DFT results

triclinic Mn2MgNaO4 (No. 2) | r2SCAN+U | cell volume V: 82.88 Å³ | number of atoms in the cell: 8
SnO (Cmce) | rVV10 | cell volume V (16 atoms): 300.5 Å³
tetragonal HgCu2SiSe4 (No. 121) | DFT (LDA) | cell volume V (Z = 2): 342.1 Å³
tetragonal Ir2RuZr (No. 123) | SCAN | cell volume V (Z = 1): 60.03 Å³
tetragonal OsSrB (No. 129) | r2SCAN+rVV10 | cell volume V (6 atoms): 142.6 Å³
hexagonal CuAgRb2Te2 (No. 187) | hybrid DFT (HSE06) | cell volume V (Z = 1): 200.4 Å³ | volume per atom: 33.40 Å³
monoclinic hafnium germanate (HfGeO4) (No. 8) | PBEsol+U | cell volume V: 308.7 Å³ | number of formula units Z: 4
KLiCeBr6 (P-31c) | r2SCAN+rVV10 | cell volume V: 605.9 Å³ | number of atoms in the cell: 18
monoclinic Mo2SrBaO8 (No. 6) | PBE0 | cell volume V: 200.6 Å³ | number of atoms in the cell: 12
rhombohedral InHfSeS (No. 160) | SevenNet-0 (machine-learned potential) | cell volume V (hexagonal axes, Z = 3): 298.0 Å³
hexagonal Zn6Ti2Sc (No. 191) | PET-OMat-S (machine-learned potential) | cell volume V: 144.4 Å³ | number of formula units Z: 1 | volume per atom: 16.04 Å³
AlNb4C3 MAX phase | DFT (PBEsol) | cell volume V: 203.0 Å³ | number of formula units Z: 2 | volume per atom: 12.69 Å³
tetragonal AlAu3Sr2Ge4 (No. 115) | DFT (r2SCAN) | cell volume V: 212.1 Å³ | number of formula units Z: 1
tetragonal LuLiO2 (No. 141) | DFT (r2SCAN) | cell volume V: 189.7 Å³ | number of formula units Z: 4 | volume per atom: 11.86 Å³
monoclinic ordered Mg0.5Hg0.5Te5 (No. 12) | DFT (LDA) | cell volume V: 746.6 Å³ | number of atoms in the cell: 24
monoclinic Ca6S5Te (No. 12) | DFT (PBEsol) | cell volume V: 570.5 Å³ | number of formula units Z: 2
Ti3CN2 (I4/mmm) | PET-MAD-S 1.6 (machine-learned potential) | cell volume V (12 atoms): 117.4 Å³
orthorhombic Pt3RhCoLa (No. 74) | DFT (PBEsol) (remark: not the ground state) | cell volume V: 411.2 Å³ | number of atoms in the cell: 24 | volume per atom: 17.13 Å³
orthorhombic AlCuAgPt (No. 47) | MACE-MPA-0 (machine-learned potential) | cell volume V (Z = 1): 58.50 Å³ | volume per atom: 14.63 Å³
hexagonal Zn5Am (No. 191) | DFT (r2SCAN) | cell volume V: 103.6 Å³ | number of formula units Z: 1
tetragonal In2ScYN4 (No. 119) | DFT (r2SCAN) | cell volume V: 207.0 Å³ | number of atoms in the cell: 16 | volume per atom: 12.94 Å³
tetragonal LiCu2Sc3 (No. 123) | DFT (r2SCAN) | cell volume V (6 atoms): 111.2 Å³
Ca6Se3S2 (C2/m) | hybrid DFT (HSE06) | cell volume V: 591.4 Å³ | number of formula units Z: 2
tetragonal Al2Cu3Au (No. 141) | EAM (force field) | cell volume V: 349.9 Å³ | number of atoms in the cell: 24
Cs3SO4F (P-43m) | hybrid DFT (HSE06) | cell volume V (9 atoms): 212.2 Å³
Ca2BN2F (R-3m) | DFT (r2SCAN) | cell volume V (hexagonal axes, Z = 3): 268.0 Å³
Al5N3O3 (Pmm2) | LC-ωPBE | cell volume V: 123.0 Å³ | number of formula units Z: 1
monoclinic VMg2O3 (No. 12) | DFT (PBEsol) | cell volume V (Z = 2): 111.9 Å³
monoclinic GaSiSn2Bi2 (No. 6) | HSE12s | cell volume V: 154.1 Å³ | number of formula units Z: 1
CoNiInSb (P21) | MACE-MPA-0 (machine-learned potential) | cell volume V: 129.5 Å³ | number of formula units Z: 2
B2 IrLu | PBE0 | cell volume V: 37.36 Å³ | number of atoms in the cell: 2
orthorhombic barium tantalum oxynitride (BaTaO2N) (No. 46) | DFT (r2SCAN) | cell volume V (20 atoms): 280.8 Å³